1. Cd₃BeSe₄ (No. 215), In-on-Cd substitution, defect formation energy minimized over growth conditions: r2SCAN+rVV10 with HSE06 band edges formation energy (EF = Eg/2) -0.24 eV
2. Cu₃GaAl₂Se₆ (No. 5), Tb-on-Cu substitution, Wyckoff position 2a at (0, 0, 0), chemical potentials most favourable to the defect: r2SCAN with HSE06 band edges (remark: further charges may be stable) formation energy (EF = Eg/2) 2.77 eV
3. RuSe2 (Pa-3), Br on Se's site, in the growth that favours it most: r2SCAN with HSE06 band edges formation energy (EF = Eg/2) 0.93 eV
4. Zn4SeS3 (P-43m), Al on Zn's site, in the growth that favours it most: r2SCAN with HSE06 band edges formation energy (EF = Eg/2) -0.28 eV
5. Zn₃BeO₄ (No. 31), interstitial Be, defect formation energy minimized over growth conditions: r2SCAN with HSE06 band edges (remark: further charges may be stable) formation energy (EF = Eg/2) 1.28 eV
6. HfSnS3 (Pnma), Sb on Sn's site, in the growth that favours it most: r2SCAN+rVV10 with HSE06 band edges (remark: further charges may be stable) formation energy (EF = Eg/2) 0.17 eV
7. rhombohedral GeTe, Zn interstitial defect, defect formation energy minimized over growth conditions: r2SCAN+rVV10 with HSE06 band edges formation energy (EF = Eg/2) 2.61 eV
8. M-TbTaO₄, missing Tb atom, defect formation energy minimized over growth conditions: r2SCAN with HSE06 band edges formation energy (EF = Eg/2) 1.94 eV
9. Ra₂B₅O₉I (No. 34), missing B atom, 4c site at fractional coordinates (0.26, 0.99, 0.13), growth optimized for forming this defect: r2SCAN with HSE06 band edges (remark: further charges may be stable) formation energy (EF = Eg/2) 5.16 eV
10. Ba₂InO₃F (No. 129), K-on-Ba substitution, 2c site at fractional coordinates (0.25, 0.25, 0.38), growth optimized for forming this defect: r2SCAN with HSE06 band edges (remark: further charges may be stable) formation energy (EF = Eg/2) -0.05 eV
11. Sr3B6O11F2 (P21), Si on B's site, site 2a at 0.1 0.86 0.94, in the growth that favours it most: r2SCAN with HSE06 band edges formation energy (EF = Eg/2) 0.39 eV
12. MgGeTe2 (R-3m), interstitial H, in the growth that favours it most: r2SCAN+rVV10 with HSE06 band edges formation energy (EF = Eg/2) 1.83 eV
13. scheelite-type KTcO₄, missing O atom, defect formation energy minimized over growth conditions: r2SCAN with HSE06 band edges (remark: further charges may be stable) formation energy (EF = Eg/2) 1.19 eV
14. LaNbO₄ (No. 88), Mg-on-La substitution, defect formation energy minimized over growth conditions: r2SCAN with HSE06 band edges formation energy (EF = Eg/2) 1.32 eV
15. rock-salt BaSe, H interstitial defect, defect formation energy minimized over growth conditions: r2SCAN+rVV10 with HSE06 band edges formation energy (EF = Eg/2) 1.71 eV
16. SrCaTeSe (No. 160), missing Se atom, defect formation energy minimized over growth conditions: r2SCAN+rVV10 with HSE06 band edges (remark: further charges may be stable) formation energy (EF = Eg/2) -0.09 eV
17. KNaTe (No. 62), Sb-on-Te substitution, defect formation energy minimized over growth conditions: r2SCAN+rVV10 with HSE06 band edges formation energy (EF = Eg/2) 0.72 eV
18. Sr₃P₆O₆N₈ (No. 147), Er-on-Sr substitution, 1a site (0, 0, 0), in equilibrium with the host's decomposition products: r2SCAN with HSE06 band edges formation energy (EF = Eg/2) 2.24 eV
19. Li₃SbO₄ (No. 13), interstitial Li, defect formation energy minimized over growth conditions: r2SCAN with HSE06 band edges formation energy (EF = Eg/2) 0.06 eV
20. half-Heusler LiAlGe, missing Li atom, defect formation energy minimized over growth conditions: r2SCAN with HSE06 band edges formation energy (EF = Eg/2) -0.05 eV
21. Ba₃InSe₄Br (No. 140), N-on-Se substitution, defect formation energy minimized over growth conditions: r2SCAN+rVV10 with HSE06 band edges formation energy (EF = Eg/2) 3.23 eV
22. laurionite-type Ba(OH)I, Sm-on-Ba substitution, defect formation energy minimized over growth conditions: r2SCAN+rVV10 with HSE06 band edges formation energy (EF = Eg/2) 1.39 eV
23. GeSi3O8 (P3221), F on O's site, site 6c at 0.06 0.85 0.56, in the growth that favours it most: r2SCAN with HSE06 band edges (remark: further charges may be stable) formation energy (EF = Eg/2) 1.30 eV
24. Pb₄O(BO₃)(PO₄) (No. 14), missing P atom, defect formation energy minimized over growth conditions: r2SCAN with HSE06 band edges formation energy (EF = Eg/2) 3.60 eV